Computed values

AcSbO2Se (space group Cmcm) by DFT (r2SCAN) => NN Sb–O separation 2.13 Å, NN Ac–O separation 2.64 Å, NN Ac–Se separation 3.15 Å
AuBa4O (space group I41/a, no. 88) by DFT (r2SCAN) => NN Ba–O separation 2.54 Å, NN Ba–Au separation 3.43 Å
Se6SnTe2 (space group C2/m, no. 12) by r2SCAN+rVV10 => NN Sn–Se separation 2.71 Å, NN Te–Se separation 2.78 Å
SrPd3Si2 (space group P6/mmm) by DFT (r2SCAN) => NN Pd–Si separation 2.49 Å, NN Sr–Si separation 3.32 Å